DFT results

r²SCAN gives NaLaTa2O7 (I-4m2) a unit cell volume (Z = 2) of 323.2 Å³ and a volume per atom of 14.69 Å³.

r2SCAN+rVV10 gives Cu2HgSiTe3S (Cm) a unit cell volume of 403.8 Å³ and a number of atoms in the cell of 16.

revTPSS gives BaYCu2Pb2 (P-3m1) a unit cell volume of 154.6 Å³, a number of atoms in the cell of 6 and a volume per atom of 25.77 Å³.

r²SCAN predicts that GeNbO (C2/m) has a cell volume of 180.7 Å³ and a number of formula units Z of 4.

rev-vdW-DF2 predicts that SnHfSSe3 (Pm) has a unit-cell volume of 155.2 Å³ and a number of formula units Z of 1.

r²SCAN predicts that LaNiO3 (Pm-3m) has a volume of the conventional unit cell of 55.12 Å³, a number of formula units Z of 1 and a volume per atom of 11.02 Å³.

r²SCAN predicts that rock-salt InN (Fm-3m) has a unit cell volume (Z = 4) of 101.0 Å³.

r²SCAN gives LiOsO3 (P6322) a volume of the unit cell (10 atoms) of 91.50 Å³ and a volume per atom of 9.150 Å³.

r2SCAN+rVV10 predicts that NaNp2Br8 (P-1) has a unit-cell volume (11 atoms) of 357.6 Å³.

GGA-PBEsol gives Hf3ZrCo2 (Pmc21) a unit cell volume of 211.6 Å³ and a number of formula units Z of 2.

r²SCAN gives Ni7CuGe2Si2 (P-62m) a conventional cell volume (Z = 3) of 414.4 Å³.

r²SCAN predicts that AuW2N3 (P-6m2) has a cell volume V (Z = 1) of 68.28 Å³ and a volume per atom of 11.38 Å³.

r²SCAN gives Sc2Fe3Si (R-3m) a unit-cell volume (hexagonal axes, 18 atoms) of 261.0 Å³.

r2SCAN+rVV10 predicts that La8SnSb3Te4 (R-3m) has a cell volume (hexagonal axes, 48 atoms) of 1656 Å³.

rVV10 gives HfV2S4Se2 (P-3m1) a unit cell volume (9 atoms) of 186.4 Å³ and a volume per atom of 20.71 Å³.

GGA-PBE gives TaHfC2 (P4/mmm) a volume of the unit cell of 47.26 Å³ and a number of atoms in the cell of 4.

EAM (force field) predicts that Ta5WCo4 (P4/mmm) has a cell volume V (10 atoms) of 147.7 Å³.

r²SCAN predicts that YMgAu (P-62m) has a unit cell volume of 203.8 Å³ and a number of formula units Z of 3.

GGA-PBEsol predicts that V2AlC (R-3m) has a unit cell volume (hexagonal axes) of 143.0 Å³ and a number of formula units Z of 3.

GGA-PBEsol predicts that MnFePd2Ni4 (P4/mmm) has a unit cell volume of 95.54 Å³ and a number of formula units Z of 1.

MEAM (force field) gives MnFe15 (Pm-3m) a unit cell volume (Z = 1) of 188.2 Å³ and a volume per atom of 11.76 Å³.

r2SCAN+rVV10 gives Sc4SbTe3 (Cmmm) a unit-cell volume (Z = 2) of 403.4 Å³.

GGA-PBE gives CsCl-type MgSc a volume of the conventional unit cell (2 atoms) of 47.26 Å³.

PBE+D3(BJ) gives HgPbSeTe (R3m) a cell volume (hexagonal axes) of 455.9 Å³ and a number of formula units Z of 3.